Calculated properties

orthorhombic VRb3Te2Se2 in Fmm2 by r2SCAN+rVV10 shifted to the HSE06 gap -> refractive index along the a axis at 589 nm 2.84, n_b(589 nm) 3.02, refractive index at 589 nm for light polarized along c 3.15